Simulation summary

α-quartz SiO2 [P3121]; LDA; cell volume: 102.7 Å³; number of formula units Z: 3; volume per atom: 11.41 Å³
Ba2CuZrN3 [P-1]; r2SCAN; cell volume: 284.2 Å³; number of atoms in the cell: 14; volume per atom: 20.30 Å³
Li3CuS2 [R3m]; r2SCAN; cell volume (hexagonal axes): 264.1 Å³; number of formula units Z: 3
VSnSe4 [P-1]; rVV10 (remark: doubtful: it relaxed to a cell whose proportions differ from the given one's by over 8%); cell volume (Z = 1): 144.5 Å³
Zr5Se2S2 [C2/m]; r2SCAN; cell volume: 383.1 Å³; number of formula units Z: 2
RbLiRe2O8 [C2/m]; r2SCAN; cell volume: 418.1 Å³; number of formula units Z: 2
Sn2GeSi3C6 [P-62m]; rVV10; cell volume: 205.5 Å³; number of formula units Z: 1; volume per atom: 17.12 Å³
Ta3Ru [Immm]; r2SCAN+D3(BJ)+SOC; cell volume: 132.4 Å³; number of atoms in the cell: 8